| Crystal | Space group | Case | Functional | Remark | Result |
|---|---|---|---|---|---|
| monoclinic EuMnI$_4$ | P2/m | - | r²SCAN+U+rVV10 | - | electron effective mass along c 0.49 m0; electron m* (∥ b) 0.66 m0; electron effective mass along the a axis 16 m0 |
| monoclinic Ag$_5$BiO$_5$ | C2/m | - | r²SCAN | - | V/N 14.6 Å³ per atom |
| monoclinic Sc$_4$GeTe$_2$S | P2/m | - | r²SCAN | - | stiffness matrix element C$_{46}$ 16.8 GPa |
| monoclinic CrBr$_2$·2H$_2$O | C2/m | - | r²SCAN+U+rVV10 | - | m*$_h$ (20° off [10$\bar{1}$]) 1.1 m0; m*$_h$ (16° off [101]) 2.8 m0; hole effective mass along b 15 m0 |
| tetragonal Zr$_4$GaGe | P4/mcc | - | r²SCAN | - | Zr 4d PDOS at E$_F$ (states/eV/Zr atom) 0.85; Ga 4s PDOS at E$_F$ (states/eV/Ga atom) 0.015; Ga 4p PDOS at E$_F$ (states/eV/Ga atom) 0.34; Ge 4s PDOS at E$_F$ (states/eV/Ge atom) 0.014; Ge 4p PDOS at E$_F$ (states/eV/Ge atom) 0.17 |
| Mn2Pd8S | Immm | - | r²SCAN | - | V/N 15.2 Å³ per atom |
| TmTl (100)/magnesium aluminate (100) | - | - | r²SCAN+rVV10 | - | minimum interfacial distance 2.15 angstrom |
| CoP | Cmc21 | - | r²SCAN | - | colour parameter L* 76; CIE a* 2; CIELAB b* 2; C*$_{ab}$ 3 |
| SrIrSi2 | Cmcm | (010) surface, ending in half a plane of Sr over Ir | r²SCAN | - | electron work function 2.30 eV |
| SrB2Se6 | Cmce | - | r²SCAN+rVV10 | - | stiffness matrix element C$_{11}$ 48.1 GPa; stiffness matrix element C$_{12}$ 37.4 GPa; stiffness matrix element C$_{13}$ 22.9 GPa; stiffness matrix element C$_{22}$ 63.7 GPa; stiffness matrix element C$_{23}$ 11.5 GPa; stiffness matrix element C$_{33}$ 33.2 GPa |
| BaAu | Pm-3m | - | WC | - | average DOS within approximately ±0.2 eV of the Fermi level 0.826 states/eV per atom; average electron speed at the Fermi level 6.113 10⁵ m/s |
| trigonal Zn$_4$Ta$_2$O$_9$ | P$\bar{3}$c1 | - | r²SCANh | without LO-TO splitting | highest-frequency Γ mode without LO–TO splitting 831 cm-1 |
| tetragonal ordered Zr$_{0.25}$Ti$_{0.75}$Co | P4/mmm | - | r²SCAN | metallic, and in good metals electrons carry most of the heat | K/G 1.93; longitudinal sound velocity 6.06 km/s; transverse sound velocity 3.36 km/s; average speed of sound 3.74 km/s; Debye temperature (Θ$_D$) 460 K; minimum lattice thermal conductivity κ$_{min}$ 1.2 W m⁻¹ K⁻¹ |
| triclinic KRuCl$_4$ | P$\bar{1}$ | - | HSE | - | theoretical E$_{gap}$ 1.85 eV |
| rhombohedral K$_3$VBr$_6$ | R$\bar{3}$c | - | r²SCAN+U+rVV10 shifted to the HSE06 gap | - | long-wavelength limit of the optical refractive index n$_∞$ 1.77; electronic part of the relative permittivity (ε$_{el}$) 3.14; index of refraction at 589 nm 1.83; birefringence in the long-wavelength limit 0.009; birefringence value (Δn) at λ = 589 nm 0.007; ν$_d$ 17 |
| orthorhombic HfAgAu$_3$ | Amm2 | - | PET-MAD-S 1.6 (machine-learned potential) | - | formation energy from the elements -0.26 eV atom⁻¹ |
| triclinic Cd$_2$(BO$_3$)(OH)·H$_2$O | P1 | - | r²SCAN | - | shortest H–O distance 0.97 angstrom; shortest B–O distance 1.36 angstrom; shortest Cd–O distance 2.18 angstrom |
| monoclinic LiBaTiF$_6$ | C2/c | - | HSE | - | size of the largest magnetic moment inside any titanium atomic sphere 0.73 Bohr magnetons |
| a-Hf$_{0.6}$Al$_{0.35}$Ta$_{0.05}$O$_x$ | - | - | r²SCAN+rVV10 | a learned potential made the glass | mass density ρ$_m$ 7.764 g/cm^3; Young's modulus (Y) 155.468 GPa; average coordination number of the cations 5.781; bond length (mean) 2.019 angstrom; energy of formation -3.530 eV atom⁻¹ |
| nickel monoaluminide (110)/molybdenum monocarbide (10$\bar{1}$0) stack | - | - | r²SCAN+rVV10 | - | interfacial cleavage energy 3.98 J m-2; adhesion energy W$_{ad}$ (capped at twice the metal's surface energy) 3.98 J m-2; contact angle 7 °; interface distance d$_{int}$ 1.58 angstrom |
| monoclinic LuBiO$_4$ | P2$_1$/c | electrons in the conduction band | r²SCAN + SOC | - | S (900 K, doping 1e+18 cm⁻³) -506 μV K⁻¹; S (900 K, doping 1e+19 cm⁻³) -318 μV K⁻¹; S (900 K, doping 1e+20 cm⁻³) -145 μV K⁻¹ |
| tetragonal Sr$_2$Zn$_3$Al$_4$Si | P$\bar{4}$m2 | - | LDA | doubtful: it includes the strain energy of another functional's geometry | formation energy from the elements -0.29 eV atom⁻¹ |
| ordered Hf$_{0.5}$Zr$_{0.5}$O$_2$ | Pc | Y–vacancy complex (Y$_{Zr}$–V$_{O}$), alloy in an ordered configuration | HSE | the host may rearrange around Y_Zr(+1) | binding energy of the complex (Fermi level at the host's own trapped hole's level, > 0 is attractive) 0.40 eV |
| monoclinic Li$_2$YReN$_4$ | C2 | - | r²SCAN shifted to the HSE06 gap | - | long-wavelength limit of the optical refractive index n$_∞$ 2.33; electronic part of the relative permittivity (ε$_{el}$) 5.44; index of refraction at 589 nm 2.46; birefringence in the long-wavelength limit 0.074; birefringence value (Δn) at λ = 589 nm 0.091; ν$_d$ 14 |
| Sc5GaGe2 | I4/mcm | - | r²SCAN | - | wavelength of the reflectance dip 520 nm; reflectivity at the dip wavelength 39 % |
| Fm-3m CoSi2(110) on Fd-3m Ge(100) | - | - | r²SCAN+rVV10 with HSE06 band edges | this method failed a lab check: a barrier's change between two metals on one substrate | electron injection barrier 0.671 eV; hole injection barrier 5.91e-05 eV |
| TaNb2WS8 | Pmm2 | Sb substituting for S (next to 1 Nb and 2 Ta), 1 in 16 | r²SCAN+SOC | - | average DOS within approximately ±0.4 eV of the Fermi level 0.488 states/eV per atom |
| Ba2CuUO6 | I4/m | - | r²SCAN | - | m*$_{DOS}$ (electrons) 28 m0; effective density of states in the conduction band at 300 K 3.7e+21 cm^-3; energy separation to the next conduction band of the same spin 0.03 eV; m$_h$ 1.5 m0; m*$_{DOS}$,h 4.3 m0; valence band effective density of states N$_v$ at 300 K 2.2e+20 cm^-3 |
| monoclinic Rb$_3$BaCe$_2$S$_6$ | C2/m | - | r²SCAN+rVV10 | - | formation energy from the elements -2.04 eV atom⁻¹ |
| tetragonal MnRh$_5$Al$_4$(100) slab | P4/mmm | top layer MnAl$_4$, then 5 Rh and, on the other side, top layer 5 Rh, then MnAl$_4$ | r²SCAN | - | mean E$_{surf}$ 2.87 J m-2; tensile surface stress averaged over both faces and all in-plane directions 2.0 N/m |
| BaRh2Si9 | C2/c | Al on Si's site, site 8f at 0.13 0.46 0.39, in the growth that favours it most | r²SCAN with HSE06 band edges | - | E$_f$(q = 0, E$_F$ = E$_{VBM}$) 0.89 eV; E$_f$(q = -1, E$_F$ = E$_{VBM}$) 0.90 eV |
| tetragonal BaRh$_2$GeAs | I4mm | - | r²SCAN | - | Ba 5p electron count per atom (filled states) 6.0; occupied Ba 5p band center relative to the Fermi level -14.29 eV; Rh 4d electron count per atom (filled states) 8.3; occupied Rh 4d band center relative to the Fermi level -3.19 eV; Ge 4s electron count per atom (filled states) 1.6; occupied Ge 4s band center relative to the Fermi level -9.05 eV |